Computed values

Calculations on CrAu4 (space group C2/m) (+1.5% biaxial strain parallel to (001)) with PBEsol yield a maximum first-shell bond length around chromium of 2.896 angstrom and an out-of-plane strain normal to (001) of -1.840 %.